First-principles data

## cerium dicarbide [I4/mmm, No. 139]
GGA-PBEsol results
density of electronic states g(E) within roughly 0.2 eV on either side of the Fermi level: 1.353 states/eV per atom
mean Fermi velocity ⟨vF⟩: 1.934 10⁵ m/s

## CsRbPdH₄ [I-4m2, No. 119]
HSE results
heat of formation: -0.3 eV/atom

## dehydroxylated pyrophyllite (Al₂Si₄O₁₁)
evGW0@r2SCAN results
theoretical minimum direct band gap: 7.829 eV

## CaCuSb [P6₃/mmc, No. 194], lithium at the calcium position, under the most favorable growth conditions for the defect
r2SCAN with HSE06 band edges results
energy of defect formation with the Fermi level at the gap centre: -0.22 eV

## Pd3Ag [Pmm2]
r²SCAN results
magnetic moment per atom: 0.1 μB per atom

## Sc₆TiIn₅ [Cmmm, No. 65]
r²SCAN results
5p-projected electron count per In site in the occupied bands: 2.5
centroid of the occupied In 5p PDOS (EF = 0): -2.38 eV

## tricalcium disilicate [P2₁/c, No. 14], nickel in an interstitial position
r2SCAN, against HSE06's band edges results
donor energy level below the bottom of the conduction band: 2.04 eV
distance of the deepest charge transition level from the closer band edge: 2.04 eV

## Cs₂SnTe₃O₁₂ [R-3m, No. 166]
r2SCAN shifted to the HSE06 gap results
ordinary refractive index at 589 nm: 1.89
refractive index nc at 589 nm: 1.92

## Mg4RhAg3 [P4/mmm]
r²SCAN results
hyperbolic window width: 0.00 eV
mean interband ε″ (800–2500 nm): 42

## AcAgOSe [P4/nmm]
r²SCAN results
magnitude of CQ(O): 0.246 MHz
highest nuclear quadrupole resonance frequency of oxygen: 0.074 MHz
Vzz(Se): 6.85 ×10²¹ V/m²
(Vxx − Vyy)/Vzz at the Se site: 0.00

## YAgO₂ [P6₃/mmc, No. 194], at 8 GPa
r²SCAN results
theoretical minimum direct band gap: 3.458 eV

## Pb₂PtO₆ [P4₂/mnm, No. 136]
r²SCAN results
mean atomic volume: 13 Å³/atom